Q: What does r²SCAN+rVV10 give for SbS in P3̄m1, No. 164?
A: The Bader volume averaged over Sb sites is 24.6 Å³ and the Bader volume averaged over S sites is 27.0 Å³.

Task: estimate the DFT (r2SCAN) result for Ga₂SnF₈ in P3̄m1, No. 164.
Answer: Pugh ratio (K/G) 4.20, vl 4.61 km s⁻¹, transverse acoustic velocity 1.96 km s⁻¹, vm 2.22 km s⁻¹, T_Debye 272 K and minimal lattice thermal conductivity (k_min) 0.81 W/(m K)

Task: estimate the DFT (r2SCAN) result for Zr5Al2Te2 in Cmce.
Answer: bulk modulus K 106 GPa

Task: estimate the DFT (r2SCAN) result for LaRuGa in C2/m, No. 12.
Answer: electric field gradient (EFG) Vzz at lanthanum nuclei 21.5 ×10²¹ V/m², La-site field-gradient asymmetry parameter 0.06, magnitude of the La quadrupole coupling constant 107 MHz, La NQR frequency ν_NQR (highest line) 22.9 MHz, electric field gradient (EFG) Vzz at ruthenium nuclei 17.7 ×10²¹ V/m² and Ru-site field-gradient asymmetry parameter 0.56

Q: What does DFT (r2SCAN) give for La₃PdAu₂ in Cmmm, No. 65?
A: The absorption cross section per unit volume of a small sphere in water from 400 to 700 nm is 26 μm²/μm³ and the absorption cross section per unit volume of a small sphere in water from 700 to 1350 nm is 8.8 μm²/μm³.

Q: What does DFT-PBEsol give for HfTi₂N₃ in C2/m, No. 12?
A: The mean atomic volume is 10.1 Å³ per atom.

Task: estimate the r²SCAN + SOC result for holes in Sn(AsO₄)F in Pnma, No. 62.
Answer: maximum PF/τ at 300 K 11 ×10¹⁰ W/(m K² s), maximum PF/τ at 600 K 15 ×10¹⁰ W/(m K² s) and maximum PF/τ at 900 K 16 ×10¹⁰ W/(m K² s)

Q: What does DFT (r2SCAN) give for Dy3Cu4Ge4 in Immm?
A: The a-axis plasma energy is 3.9 eV, the plasma frequency along the b axis is 3.1 eV and the ωp (E ∥ c) is 2.6 eV.

Q: What does DFT (LDA) give for Hf₂VS₂Se₄ in P3m1, No. 156 (in the unit cell of Hf₂ZrS₂Se₄)?
A: The theoretical energy band gap is 0.00 eV.

Task: estimate the DFT (r2SCAN) result for ScMnB₄ in Pbam, No. 55.
Answer: electric field gradient (EFG) Vzz at scandium nuclei -1.16 ×10²¹ V/m², Sc-site field-gradient asymmetry parameter 0.04, magnitude of the Sc quadrupole coupling constant 6.16 MHz, Sc NQR frequency ν_NQR (highest line) 1.32 MHz, electric field gradient (EFG) Vzz at manganese nuclei 5.27 ×10²¹ V/m² and Mn-site field-gradient asymmetry parameter 0.53

Q: What does r²SCAN+rVV10 give for La₆Se₅S in C2/m, No. 12?
A: The L* (CIELAB colour) is 57, the CIELAB a* is 13, the CIE b* is 10 and the chroma C* is 17.

Task: estimate the DFT (LDA) result for Ga substituting for Sn (site 4 of 6) in Sn6Ge5Si in P3m1 (1 in 24) (remark: doubtful: the average over energy may be far from the value at the Fermi level itself, and can even change the other way).
Answer: electronic density of states near the Fermi level (within about 0.4 eV) 0.155 states/eV per atom